DFT results

When vacancy-mediated C diffusion on the O sublattice in rutile SnO2 (net charge 0, unpaired electrons: 2) is calculated with HSE06 (remark: At the lowest form or the saddle a carrier is only weakly bound, and spreads over much of the supercell), the ΔEm ([0 0 1] direction) is 2.41 eV and the energy of the highest-lying transition state in which the impurity atom moves is 2.06 eV. When S migration by the vacancy mechanism in GeO2 (α-quartz, on O's site, paired with a vacancy of O, charge +2) is calculated with HSE06 (remark: this method missed its lab check), the barrier height for migration in the [0 0 1] direction is 2.91 eV. We ran r2SCAN on Na migration by the interstitial mechanism in GaN (wurtzite, charge +1) (remark: this method missed its lab check) and found that its barrier height for migration in the [0 0 1] direction is 2.48 eV. When migration of the Au interstitial in zircon-type ZrSiO4 (singly negative) is calculated with HSE06, the ΔEm ([0 0 1] direction) is 0.42 eV. When N migration by the interstitial mechanism in TiO2 (anatase, charge -1) is calculated with CCSD(T) embedded in RPA+ (remark: this method missed its lab check), the migration barrier in the (0 0 1) plane is 1.98 eV. When migration of the Be interstitial in zinc-blende GaP (doubly positive) is calculated with RPA+ on r²SCAN's orbitals, the migration energy barrier for 3D percolation is 0.96 eV. When migration of the Ar interstitial in wurtzite BeO (net charge 0) is calculated with r2SCAN, the migration energy (Em) for three-dimensional transport is 1.26 eV. We ran r2SCAN on migration of the Ta interstitial in β-Si3N4 (doubly positive, unpaired electrons: 3) and found that its ΔEm ([0 0 1] direction) is 1.79 eV. When migration of the Mn interstitial in 4H-SiC (singly positive) is calculated with HSE06 (remark: The lowest form's or the saddle's largest moves, in the smaller cell and then in HSE06, add up to over 0.8 Å, so HSE06's value is less sure; At the highest saddle the closed shell isn't the lowest electronic state; If the spin changes on the way, to 2 unpaired electrons, the barrier in r2SCAN in the smaller cell could be as low as 3.01 eV; If the spin changes on the way, to 4 unpaired electrons, the barrier in r2SCAN could be as low as 2.41 eV; If the spin changes on the way, to 4 unpaired electrons, the barrier in HSE06 could be as low as 2.28 eV), the migration barrier in the (0 0 1) plane is 3.54 eV. We ran HSE06 on vacancy-mediated Se diffusion on the Si sublattice in diamond-cubic Si (net charge 0, unpaired electrons: 2) (remark: If the spin changes on the way, to 0 unpaired electrons, the barrier in r2SCAN could be as low as 2.00 eV; If the spin changes on the way, to 0 unpaired electrons, the barrier in HSE06 could be as low as 2.01 eV) and found that its migration energy (Em) for three-dimensional transport is 2.23 eV and its energy of the highest-lying transition state in which the impurity atom moves is 1.24 eV. We ran r2SCAN on Si migration by the vacancy mechanism in BAs (space group F-43m) (zinc-blende, on B's site, paired with a vacancy of B, charge -2) and found that its migration energy (Em) for three-dimensional transport is 3.70 eV and its energy of the highest-lying transition state in which the impurity atom moves is 1.78 eV. When Sb migration by the interstitial mechanism in AlN (space group P63mc) (wurtzite, charge -1) is calculated with r2SCAN (remark: r2SCAN's barrier changed by +0.52 eV from the smaller supercell to the larger, so it may not be converged in the cell's size), the migration barrier in the (0 0 1) plane is 2.15 eV and the migration barrier ΔEm in all three dimensions (upper limit) is 2.23 eV.